| formula | symmetry | case | method | superconducting temperature with 0.02 electrons per atom in r2SCAN [K] | superconducting temperature by anisotropic theory with 0.02 electrons per atom in r2SCAN [K] | electron-phonon coupling λ with 0.02 electrons per atom in r2SCAN | logarithmic mean energy of the phonons that couple with 0.02 electrons per atom in r2SCAN [meV] |
|---|---|---|---|---|---|---|---|
| AlReSi | Fdd2, #43 | carriers: electrons, per-atom: 0.02 | r²SCAN | 0.0 | 0.0 | 0.25 | 21.2 |